AgCd2GaS4 (#121), antisite gallium on the cadmium sublattice, under the most favorable growth conditions for the defect / r2SCAN with HSE06 band edges / formation energy with Fermi level in mid gap 0.01 eV
La3CuSiSe7 (#173), missing selenium atom, Wyckoff 6c, x = 0.11, y = 0.58, z = 0.73, in the chemical potential limit that most favors the defect / r2SCAN+rVV10 with HSE06 band edges (remark: further charges may be stable) / formation energy with Fermi level in mid gap 1.56 eV
monoclinic InSe (C2/m), Sb on Se's site, in the growth that favours it most / r2SCAN+rVV10 with HSE06 band edges (remark: further charges may be stable) / formation energy with Fermi level in mid gap 0.91 eV
rhodium trifluoride (#167), oxygen-on-fluorine substitution, under the most favorable growth conditions for the defect / r2SCAN with HSE06 band edges / formation energy with Fermi level in mid gap 0.39 eV
ordered Cd0.75Zn0.25O (#31), aluminum-on-zinc substitution, under the most favorable growth conditions for the defect / r2SCAN with HSE06 band edges (remark: further charges may be stable; Its formation energy is below zero at every Fermi level, so either the crystal takes up this defect in bulk, or a competing phase that would limit it isn't listed) / formation energy with Fermi level in mid gap -1.59 eV
TlHgGaF6 (#149), antisite gallium on the mercury sublattice, under the most favorable growth conditions for the defect / r2SCAN with HSE06 band edges (remark: further charges may be stable) / formation energy with Fermi level in mid gap 0.57 eV
zinc-blende CdTe (F-43m), F on Te's site, in the growth that favours it most / r2SCAN+rVV10 with HSE06 band edges / formation energy with Fermi level in mid gap 1.34 eV
ordered Hf0.75Zr0.25O2 (#121), native hafnium interstitial, under the most favorable growth conditions for the defect / r2SCAN with HSE06 band edges (remark: further charges may be stable) / formation energy with Fermi level in mid gap 0.00 eV